{"compound": "rhombohedral TiTa5C3", "space_group": "No. 146", "method": "HSE06 hybrid DFT", "unit cell volume (hexagonal axes) [Å³]": 367.1, "number of atoms in the cell": 27}
{"compound": "RaCaRh2H6", "space_group": "P4/mmm", "method": "r2SCAN meta-GGA", "unit-cell volume (10 atoms) [Å³]": 111.7}
{"compound": "VWO5", "space_group": "C2/m", "method": "r²SCAN+U+rVV10", "unit cell volume [Å³]": 355.6, "number of atoms in the cell": 28}
{"compound": "monoclinic Sn23Ge8RuTe32", "space_group": "No. 8", "method": "r²SCAN+rVV10", "unit cell volume (Z = 2) [Å³]": 3922, "volume per atom [Å³]": 30.64}
{"compound": "triclinic Fr4Sb2S5", "space_group": "No. 1", "method": "r²SCAN+rVV10", "unit cell volume [Å³]": 414.8, "number of atoms in the cell": 11}
{"compound": "monoclinic Fr2Gd6N2Te7", "space_group": "No. 12", "method": "r²SCAN+rVV10", "cell volume (Z = 2) [Å³]": 1142}
{"compound": "α-arsenic telluride", "method": "vdW-DF3-opt2", "volume of the unit cell (Z = 4) [Å³]": 570.0}
{"compound": "tetragonal RhCo3Al4", "space_group": "No. 123", "method": "mBEEF", "cell volume V (8 atoms) [Å³]": 93.00}
{"compound": "Pr5C2Br8", "space_group": "P-1", "method": "r²SCAN+rVV10", "volume of the unit cell (60 atoms) [Å³]": 1834}
{"compound": "monoclinic Sr2In3Sn", "space_group": "No. 8", "method": "r2SCAN meta-GGA", "unit cell volume (12 atoms) [Å³]": 363.2, "volume per atom [Å³]": 30.27}
{"compound": "BaCaAg2Bi2", "space_group": "C2/m", "method": "DFT (PBEsol)", "cell volume V [Å³]": 341.9, "number of atoms in the cell": 12}
{"compound": "rhombohedral InGa6As3Sb4", "space_group": "No. 160", "method": "MACE-MPA-0 (machine-learned potential)", "unit cell volume (hexagonal axes) [Å³]": 1183, "number of formula units Z": 3, "volume per atom [Å³]": 28.17}
{"compound": "tetragonal KNaLaTaO5", "space_group": "No. 129", "method": "r2SCAN meta-GGA", "unit cell volume [Å³]": 278.5, "number of atoms in the cell": 18, "volume per atom [Å³]": 15.47}
{"compound": "monoclinic Tl(OH)F2·H2O", "space_group": "No. 8", "method": "r²SCAN+rVV10", "unit-cell volume (16 atoms) [Å³]": 148.6}
{"compound": "Ti2Tc3CoGe2", "space_group": "P-4m2", "method": "r2SCAN meta-GGA", "cell volume [Å³]": 110.0, "number of atoms in the cell": 8}
{"compound": "FeRh7", "space_group": "Fm-3m", "method": "r2SCAN meta-GGA", "unit-cell volume [Å³]": 435.5, "number of atoms in the cell": 32}
{"compound": "monoclinic InPd2SnBi", "space_group": "No. 12", "method": "DFT (PBEsol)", "volume of the conventional unit cell [Å³]": 441.7, "number of atoms in the cell": 20}
{"compound": "rhombohedral Mg2AsBr", "space_group": "No. 160", "method": "r²SCAN+D3(BJ)", "unit cell volume (hexagonal axes, 12 atoms) [Å³]": 336.5, "volume per atom [Å³]": 28.04}
{"compound": "rhombohedral CsNa2Sb", "space_group": "No. 160", "method": "r2SCAN meta-GGA", "volume of the unit cell (hexagonal axes) [Å³]": 518.3, "number of atoms in the cell": 12}
{"compound": "tetragonal MgIn2SiN4", "space_group": "No. 121", "method": "DFT (PBEsol)", "unit cell volume (Z = 2) [Å³]": 206.6, "volume per atom [Å³]": 12.91}
{"compound": "tetragonal HfPd5Zn", "space_group": "No. 123", "method": "r2SCAN meta-GGA", "cell volume V [Å³]": 112.3, "number of formula units Z": 1}
{"compound": "Ca2SiS4", "space_group": "Ama2", "method": "DFT-LDA", "unit cell volume [Å³]": 591.6, "number of formula units Z": 4, "volume per atom [Å³]": 21.13}
{"compound": "tetragonal SmZrSn", "space_group": "No. 129", "method": "r2SCAN meta-GGA", "unit cell volume (Z = 2) [Å³]": 163.7}
{"compound": "monoclinic InSbSiSe5", "space_group": "No. 14", "method": "r²SCAN+rVV10", "conventional cell volume (Z = 4) [Å³]": 907.2}